r²SCAN predicts that trigonal Cs3LiAg2Te3 (P3m1) has a net magnetic moment of 0.00 μB per formula unit.
revPBE gives O'3-NaNiO2 (remark: in its own antiferromagnetic order) a net magnetic moment of 0.00 μB per formula unit.
r²SCAN gives rhombohedral Tb2TeS (R3m) (remark: 4f moments left out) a net magnetic moment of 0.00 μB per formula unit.
LAK gives C15 LaPt2 (Fd-3m) a net magnetic moment of 0.00 μB per formula unit.
r²SCAN predicts that ScNiPH (P-6m2) has a net magnetic moment of 0.00 μB per formula unit.
r²SCAN predicts that rhombohedral MnCo2Zn4 (R-3m) (remark: another spin order may be lower) has a net magnetic moment of 6.15 μB per formula unit.
vdW-DF3-opt2 predicts that rhombohedral As2Te3 has a net magnetic moment of 0.00 μB per formula unit.
r2SCAN+U predicts that monoclinic LiCo2O3 (C2/m) has a net magnetic moment of 0.00 μB per formula unit.